Simulation summary

When SnLaMg [P4/nmm, tetragonal] is calculated with DFT (r2SCAN), the unit-cell volume is 170.9 Å³ and the number of atoms in the cell is 6. When AlInO3 [C2/m, monoclinic] is calculated with MACE-MPA-0 (machine-learned potential), the volume of the conventional unit cell is 243.7 Å³ and the number of atoms in the cell is 20. When NbHf3O8 [P-4m2, tetragonal] is calculated with DFT-PBE, the cell volume is 133.2 Å³ and the number of atoms in the cell is 12. We ran r2SCAN+rVV10 on Pd5Mg4Sb4 [P-43m, cubic] and found that its unit cell volume (Z = 1) is 253.0 Å³ and its volume per atom is 19.46 Å³.